DFT results

* CeOI2 (R3m): HSE06 calculated monolayer energy gap 0.97 eV
* MnFeSe2 (P-4m2): HSE06 calculated monolayer energy gap 2.19 eV
* NaAg2RuBr8 (P2/m): HSE06 calculated monolayer energy gap 0.35 eV
* RhSeF (C2/m): HSE06 calculated monolayer energy gap 2.42 eV
* SiP (Cmc21): HSE06 calculated monolayer energy gap 2.59 eV
* KInGe2Cl8 (P-1): HSE06 calculated monolayer energy gap 4.35 eV
* ScIBr (P21/m): r2SCAN+rVV10 calculated monolayer energy gap 0.44 eV, calculated minimum direct band gap of the monolayer 0.46 eV, calculated monolayer band gap with spin-orbit coupling 0.44 eV
* SrGe2P2 (R-3m): HSE06 calculated monolayer energy gap 1.23 eV
* BaSrCuAl (R3m): r2SCAN+rVV10 calculated monolayer energy gap 0.00 eV
* Zn(AsF6)2 (zinc hexafluoroarsenate) (P-1): HSE06 calculated monolayer energy gap 7.20 eV
* GeP (C2/m): HSE06 calculated monolayer energy gap 2.42 eV
* NaAu2PSe4 (I222): HSE06 calculated monolayer energy gap 2.81 eV